Calculated properties

D022 niobium trialuminide by DFT-PBEsol => unit cell volume (8 atoms) 125.3 Å³
C13H14N4S in Pc by r2SCAN+rVV10 => conventional cell volume (Z = 2) 609.3 Å³, volume per atom 9.520 Å³
Sr2Ga7Ge in P-4m2 by DFT-r2SCAN => volume of the conventional unit cell (Z = 1) 212.1 Å³
Mn2IrAg in P4/mmm by revTPSS => unit cell volume 56.88 Å³, number of atoms in the cell 4
Sc2AsTe in P6_3/mmc by optB88-vdW => cell volume V (Z = 2) 184.7 Å³
Na4Si3Ge in Pmm2 by DFT-r2SCAN => unit-cell volume 190.1 Å³, number of formula units Z 1
LuMn3Fe4O12 in Immm by PBE+U => unit cell volume (Z = 2) 422.0 Å³
monoclinic strontium cobalt tungstate by r2SCAN+U => cell volume V 250.0 Å³, number of formula units Z 2
CoIr5Ga6 in Cmmm by DFT-r2SCAN => conventional cell volume 325.9 Å³, number of formula units Z 2
Be2HgZnTe4 in Pmm2 by N12 => unit cell volume (8 atoms) 212.1 Å³
Na2ZnGe in Cmcm by DFT-r2SCAN => conventional cell volume 367.0 Å³, number of atoms in the cell 16
GeZrO4 in R-3m by SevenNet-0+D3(BJ) (machine-learned potential) => unit-cell volume (hexagonal axes) 366.6 Å³, number of atoms in the cell 36
alpha-LiMgP by DFT-PBEsol => cell volume V 212.6 Å³, number of atoms in the cell 12, volume per atom 17.72 Å³
SrBi2O4 in I4/mmm by r2SCANh => unit cell volume 252.7 Å³, number of atoms in the cell 14
ZnSnO in I4/mmm by r2SCAN+rVV10 => volume of the conventional unit cell 197.0 Å³, number of formula units Z 4
copper(I) tetracyanoborate in P-43m by DFT-r2SCAN => conventional cell volume (10 atoms) 156.2 Å³